Computed values

YScLa2O6 (P-3m1) by MACE-MPA-0 (machine-learned potential) → unit cell volume (Z = 1) 167.6 Å³
Ga4Al2N4SbP (Cm) by r²SCAN → unit cell volume (Z = 2) 351.2 Å³
SnZnO2 (P3m1, #156) by PBE → unit cell volume 63.39 Å³, number of atoms in the cell 4, volume per atom 15.85 Å³
Sc3Pt2In3 (P-62m, #189) by r²SCAN → unit cell volume 161.8 Å³, number of formula units Z 1
SrAg2PbS4 (I-42m, #121) by r²SCAN → unit cell volume 380.0 Å³, number of atoms in the cell 16
URuSb2 (P4/nmm, #129) by r²SCAN (remark: doubtful) → unit cell volume (8 atoms) 183.5 Å³, volume per atom 22.94 Å³
KTi3NbO9 (Pmn21, #31) by r²SCAN → unit cell volume (Z = 2) 360.9 Å³, volume per atom 12.89 Å³
Ac2NiFeO6 (R-3, #148) by r2SCAN+U → unit cell volume (hexagonal axes) 369.0 Å³, number of atoms in the cell 30
Ti4Co2O (Fd-3m, #227) by r²SCAN → unit cell volume 1415 Å³, number of formula units Z 16
LaYSe3 (Fdd2, #43) by r²SCAN → unit cell volume (Z = 16) 2572 Å³
BaPb2Te3 (C2/m, #12) by r²SCAN → unit cell volume (12 atoms) 454.4 Å³
Hf2Br3Cl3 (Cm, #8) by r2SCAN+rVV10 → unit cell volume 436.2 Å³, number of formula units Z 2, volume per atom 27.26 Å³
Mo5Co (C2/m, #12) by MACE-MPA-0 (machine-learned potential) → unit cell volume (Z = 2) 180.8 Å³
SrMg2Pd (Cmcm) by r²SCAN → unit cell volume (16 atoms) 406.4 Å³
AgLiHgSiSe4 (I-4, #82) by PBEsol+D3(BJ) → unit cell volume 380.2 Å³, number of atoms in the cell 16
CuGaSnTe4 (I-4) by HSE06 → unit cell volume 443.4 Å³, number of formula units Z 2, volume per atom 31.67 Å³
Co5NiTe8 (F-43m, #216) by r²SCAN → unit cell volume (Z = 4) 1164 Å³
Nb5Sb (Cmmm) by PBEsol → unit cell volume (Z = 2) 214.9 Å³
CsBiS2 (R3m) by r²SCAN → unit cell volume (hexagonal axes, 12 atoms) 369.4 Å³
CuAlSe2 (P42/m, #84) by PET-OMat-S (machine-learned potential) → unit cell volume 220.3 Å³, number of atoms in the cell 8, volume per atom 27.54 Å³
K2AuScI6 (P4/mmm, #123) by r2SCAN+rVV10 → unit cell volume 396.2 Å³, number of formula units Z 1, volume per atom 39.62 Å³
Ba3CaH4N4 (I4mm) by r²SCAN → unit cell volume 386.6 Å³, number of formula units Z 2
TaNbMo2P4 (Amm2) by PET-OMat-S (machine-learned potential) → unit cell volume 244.3 Å³, number of atoms in the cell 16
MgZnAl4O8 (F-43m, #216) by PBEsol → unit cell volume 532.5 Å³, number of formula units Z 4, volume per atom 9.508 Å³
CaMgS2O8 (P-3m1, #164) by HSE06 → unit cell volume 148.6 Å³, number of formula units Z 1, volume per atom 12.38 Å³
LaInGe (P3m1, #156) by PBEsol → unit cell volume 77.93 Å³, number of atoms in the cell 3
Cs2HgTe (Fm-3m, #225) by PBEsol → unit cell volume 675.9 Å³, number of formula units Z 4, volume per atom 42.24 Å³
CsCl-type LaZn by r²SCAN → unit cell volume 52.96 Å³, number of formula units Z 1
orthorhombic YFeO3 (Pnma) by revTPSS → unit cell volume (20 atoms) 224.6 Å³
Ti3C (Immm, #71) by PET-OMat-S (machine-learned potential) → unit cell volume 116.8 Å³, number of formula units Z 2
SnGeSi6 (Cm, #8) by MACE-MPA-0 (machine-learned potential) → unit cell volume 359.8 Å³, number of atoms in the cell 16, volume per atom 22.49 Å³
Li2Ti2Sb2O (I4/mmm, #139) by r2SCAN+rVV10 → unit cell volume (14 atoms) 247.2 Å³